Calculated properties

[r²SCAN] BaIrO3 in #15: hull distance = 36 meV/atom, cohesive energy per atom = 5.33 eV per atom, density of states at the Fermi energy = 0.40 per eV per atom, bare linear specific-heat coefficient γ_b = 4.65 mJ/(mol K²), density = 9.15 g cm⁻³, spin-orbit-corrected formation energy per atom = -1.820 eV per atom; vs expt.: density 9.17 g/cm³ (6H, crystallographic density); BaIrO3 (3C): Sommerfeld coefficient 6.85 mJ/(mol K²) (low-temperature specific heat)
[r2SCAN+rVV10] Sc2SbTe in #123: hull distance = 40 meV/atom, cohesive energy per atom = 4.68 eV per atom, density of states at the Fermi energy = 0.47 per eV per atom, bare linear specific-heat coefficient γ_b = 4.40 mJ/(mol K²), density = 5.61 g cm⁻³, spin-orbit-corrected formation energy per atom = -1.241 eV per atom
[r²SCAN] Sr2Zn5Ga3 in #115: hull distance = 45 meV/atom, cohesive energy per atom = 2.30 eV per atom, density of states at the Fermi energy = 0.43 per eV per atom, bare linear specific-heat coefficient γ_b = 10.1 mJ/(mol K²), density = 5.86 g cm⁻³
[r²SCAN] CaNi4In6 in #121: hull distance = 20 meV/atom, cohesive energy per atom = 3.49 eV per atom, density of states at the Fermi energy = 0.50 per eV per atom, bare linear specific-heat coefficient γ_b = 12.9 mJ/(mol K²), density = 7.57 g cm⁻³
[r²SCAN] CaLa2Au in P4mm: hull distance = 77 meV/atom, cohesive energy per atom = 3.75 eV per atom, density of states at the Fermi energy = 0.91 per eV per atom, bare linear specific-heat coefficient γ_b = 8.56 mJ/(mol K²), density = 6.61 g cm⁻³, spin-orbit-corrected formation energy per atom = -0.415 eV per atom
[r²SCAN] MgCuAl4 in Cmcm: hull distance = 49 meV/atom, cohesive energy per atom = 3.41 eV per atom, density of states at the Fermi energy = 0.31 per eV per atom, bare linear specific-heat coefficient γ_b = 4.38 mJ/(mol K²), density = 3.24 g cm⁻³
[r²SCAN] Ti4ZnIn3 in #123: hull distance = 16 meV/atom, cohesive energy per atom = 3.68 eV per atom, density of states at the Fermi energy = 0.48 per eV per atom, bare linear specific-heat coefficient γ_b = 9.04 mJ/(mol K²), density = 6.87 g cm⁻³
[r²SCAN] Hf2Zr3Fe2 in #12: hull distance = 126 meV/atom, cohesive energy per atom = 5.59 eV per atom, density of states at the Fermi energy = 1.01 per eV per atom, bare linear specific-heat coefficient γ_b = 16.66 mJ/(mol K²), density = 9.09 g cm⁻³, spin-orbit-corrected formation energy per atom = 0.000 eV per atom
[r²SCAN] Zr2NiP in P21/m: hull distance = 0.0 meV/atom, cohesive energy per atom = 5.94 eV per atom, density of states at the Fermi energy = 0.59 per eV per atom, bare linear specific-heat coefficient γ_b = 5.60 mJ/(mol K²), density = 6.77 g cm⁻³
[r²SCAN] Ti2NbFe9 in #166: hull distance = 83 meV/atom, cohesive energy per atom = 4.85 eV per atom, density of states at the Fermi energy = 0.56 per eV per atom, bare linear specific-heat coefficient γ_b = 15.7 mJ/(mol K²), density = 7.27 g cm⁻³
[r²SCAN] Zr2Ni15Zn2 in #166: hull distance = 67 meV/atom, cohesive energy per atom = 4.61 eV per atom, density of states at the Fermi energy = 0.82 per eV per atom, bare linear specific-heat coefficient γ_b = 36.5 mJ/(mol K²), density = 8.70 g cm⁻³
[r2SCAN+rVV10] SnAsN in P21/c: hull distance = 105 meV/atom, cohesive energy per atom = 3.75 eV per atom, density of states at the Fermi energy = 0.16 per eV per atom, bare linear specific-heat coefficient γ_b = 1.17 mJ/(mol K²), density = 4.58 g cm⁻³, spin-orbit-corrected formation energy per atom = 0.030 eV per atom
[r²SCAN] V4Mn2Ga3C3 in #15: hull distance = 46 meV/atom, cohesive energy per atom = 5.15 eV per atom, density of states at the Fermi energy = 0.41 per eV per atom, bare linear specific-heat coefficient γ_b = 11.8 mJ/(mol K²), density = 6.59 g cm⁻³
[r²SCAN] Sm2Al3Ge4 in #64: hull distance = 53 meV/atom, density of states at the Fermi energy = 0.23 per eV per atom, bare linear specific-heat coefficient γ_b = 4.86 mJ/(mol K²), density = 6.29 g cm⁻³
[r²SCAN] YMgPd4Sn2 in #166: hull distance = 32 meV/atom, cohesive energy per atom = 4.35 eV per atom, density of states at the Fermi energy = 0.38 per eV per atom, bare linear specific-heat coefficient γ_b = 7.12 mJ/(mol K²), density = 8.89 g cm⁻³, spin-orbit-corrected formation energy per atom = -0.751 eV per atom
[r²SCAN] Hf3Ag2In3 in #71: hull distance = 37 meV/atom, cohesive energy per atom = 4.16 eV per atom, density of states at the Fermi energy = 0.40 per eV per atom, bare linear specific-heat coefficient γ_b = 7.52 mJ/(mol K²), density = 11.24 g cm⁻³, spin-orbit-corrected formation energy per atom = -0.158 eV per atom
[r²SCAN] LaRhC2 in #38: hull distance = 22 meV/atom, cohesive energy per atom = 6.58 eV per atom, density of states at the Fermi energy = 0.15 per eV per atom, bare linear specific-heat coefficient γ_b = 1.40 mJ/(mol K²), density = 7.33 g cm⁻³
[r²SCAN] CeCm3N4 in #65: hull distance = 4 meV/atom, cohesive energy per atom = 5.91 eV per atom, density of states at the Fermi energy = 0.46 per eV per atom, bare linear specific-heat coefficient γ_b = 1.30 ×10⁻⁴ k_B/K per atom, density = 12.14 g cm⁻³, total magnetic moment = 0.00 μB per formula unit
[r²SCAN] CaNiZnSi2 in #119: hull distance = 31 meV/atom, cohesive energy per atom = 4.00 eV per atom, density of states at the Fermi energy = 0.34 per eV per atom, bare linear specific-heat coefficient γ_b = 4.05 mJ/(mol K²), density = 4.54 g cm⁻³
[r²SCAN] Ti5AgGa3 in #193: hull distance = 71 meV/atom, cohesive energy per atom = 4.25 eV per atom, density of states at the Fermi energy = 0.64 per eV per atom, bare linear specific-heat coefficient γ_b = 13.50 mJ/(mol K²), density = 6.36 g cm⁻³
[r²SCAN] NiIrPt in P4/nmm: hull distance = 59 meV/atom, cohesive energy per atom = 5.85 eV per atom, density of states at the Fermi energy = 1.04 per eV per atom, bare linear specific-heat coefficient γ_b = 7.35 mJ/(mol K²), density = 18.36 g cm⁻³, spin-orbit-corrected formation energy per atom = -0.031 eV per atom
[r²SCAN] Y2SnS in #166: hull distance = 89 meV/atom, cohesive energy per atom = 5.12 eV per atom, density of states at the Fermi energy = 0.38 per eV per atom, bare linear specific-heat coefficient γ_b = 3.60 mJ/(mol K²), density = 5.32 g cm⁻³, spin-orbit-corrected formation energy per atom = -1.505 eV per atom
[r²SCAN] PdUSe3 in #62: hull distance = 4 meV/atom, cohesive energy per atom = 4.52 eV per atom, density of states at the Fermi energy = 0.07 per eV per atom, bare linear specific-heat coefficient γ_b = 0.85 mJ/(mol K²), density = 8.52 g cm⁻³, spin-orbit-corrected formation energy per atom = -1.081 eV per atom
[r²SCAN] Y2AuIn in Amm2: hull distance = 45 meV/atom, cohesive energy per atom = 4.27 eV per atom, density of states at the Fermi energy = 0.63 per eV per atom, bare linear specific-heat coefficient γ_b = 5.92 mJ/(mol K²), density = 7.89 g cm⁻³, spin-orbit-corrected formation energy per atom = -0.770 eV per atom